[r2SCAN+rVV10] C₁₂H₁₂BF₂N₃O (P1̄): nearest-neighbour bond length d(C–H) = 1.08 Å, nearest-neighbour bond length d(C–O) = 1.30 Å, nearest-neighbour bond length d(C–N) = 1.31 Å, minimum C–C interatomic distance = 1.36 Å, nearest-neighbour bond length d(B–F) = 1.38 Å
[r2SCAN+rVV10] K₃Ga₂Sb₂ (Immm): minimum Ga–Ga interatomic distance = 2.38 Å, nearest-neighbour bond length d(Ga–Sb) = 2.63 Å, nearest-neighbour bond length d(K–Sb) = 3.61 Å, nearest-neighbour bond length d(K–Ga) = 3.66 Å
[r2SCAN+U] double perovskite Sr₂NiReO₆: nearest-neighbour bond length d(Re–O) = 1.90 Å, nearest-neighbour bond length d(Ni–O) = 2.04 Å, nearest-neighbour bond length d(Sr–O) = 2.61 Å
[DFT (r2SCAN)] YAlGe (P6̄m2): nearest-neighbour bond length d(Al–Ge) = 2.43 Å, nearest-neighbour bond length d(Y–Al) = 3.16 Å
[DFT (r2SCAN)] NiPt₁₂Zn₃ (P4/mmm): nearest-neighbour bond length d(Ni–Pt) = 2.72 Å, minimum Pt–Pt interatomic distance = 2.72 Å, nearest-neighbour bond length d(Pt–Zn) = 2.74 Å
[DFT (r2SCAN)] LaSiF (Cmcm): minimum Si–Si interatomic distance = 2.35 Å, nearest-neighbour bond length d(La–F) = 2.57 Å
[DFT (r2SCAN)] Nb2CrRu (Fm-3m): nearest-neighbour bond length d(Nb–Cr) = 2.71 Å, nearest-neighbour bond length d(Nb–Ru) = 2.71 Å
[DFT (r2SCAN)] CrFe₂Rh₅ (Pbam): nearest-neighbour bond length d(Cr–Rh) = 2.61 Å, nearest-neighbour bond length d(Fe–Rh) = 2.64 Å